DFT results

We ran r²SCAN on Sc3O2S2 (C2/m) and found that its hyperbolic bandwidth is 0.47 eV and its avg. Im ε_inter for λ from 800 to 2500 nm is 5.7. We ran r2SCAN+rVV10 on ZnO-In2O3-GeO2-SiO2 glass (14 mol% GeO2, 8.6 mol% SiO2 and 7.5 mol% In2O3, balance ZnO) (remark: a learned potential made the glass) and found that its ion-clamped dielectric constant is 3.84 and its static dielectric constant is 11.6. When Au2AsTe (Cm) is calculated with r2SCAN+rVV10, the NN Au–As separation is 2.48 angstrom, the NN As–Te separation is 2.63 angstrom and the NN Au–Te separation is 2.69 angstrom. When La2Rh4GaGe3 (P-4m2) is calculated with r²SCAN, the ΔSC is 0.69 meV, the relative spread of the superconducting gap is 43 %, the superconducting London penetration depth is 72 nm, the superconducting coherence length is 65 nm, the γ (with electron-phonon mass enhancement) is 27 mJ/(K² mol of formula units) and the total DOS at the Fermi level (both spins) is 0.63 per eV per atom. When Bi2FeSnO6 (P21/c) is calculated with r2SCAN+U, the E(VB) − E(VB−1) in the spin channel of the valence-band maximum is 0.72 eV. We ran vdW-DF2 on In3ScO6 (Pmn21) (remark: doubtful) and found that its hole eff. mass (directional harmonic avg.) is 2.706 mₑ. When IrCaO4 (P21) is calculated with r²SCAN, the normalized volume derivative of the magnetic moment, (V/M)(dM/dV) is 0.87 and the incompressibility K is 113 GPa. When LaAg5F8 (I-4m2) is calculated with r²SCAN (remark: has imaginary modes), the maximum polar LO phonon wavenumber is 378 cm⁻¹. When AlFe2Si (Fm-3m) is calculated with r²SCAN, the theoretical VBM–CBM gap is 0.00 eV. We ran r²SCAN on FeCr2B2 (P4/mbm) and found that its normalized volume derivative of the magnetic moment, (V/M)(dM/dV) is 1.47 and its incompressibility K is 281 GPa. We ran r2SCAN+rVV10 on TiTeSe (P3m1) and found that its density of states at the Fermi level with spin-orbit coupling is 0.35 per eV per atom. When Ni3CoGe2 (P-1) is calculated with r²SCAN, the N(EF) is 0.37 per eV per atom. When NbIr2 (C2/m) is calculated with MACE-MPA-0 (machine-learned potential), the V/N is 15.5 Å³ per atom. We ran r²SCAN on RbCeNbO5 (C2/c) and found that its r²SCAN energy gap without spin-orbit interaction is 2.29 eV. When HfNb2Ir (F-43m) is calculated with r²SCAN, the average Hf Bader charge is 1.33 e, the average Nb Bader charge is 0.43 e and the average Ir Bader charge is -2.19 e. When Ir7Zr (Fm-3m) is calculated with GGA-PBEsol, the minimum optical phonon frequency ω_min at the Γ point (imaginary modes negative) is 102.4 cm⁻¹, the electron-phonon coupling strength λ is 0.382 and the electronic mean free path ℓ at 300 K is 8.733 nm.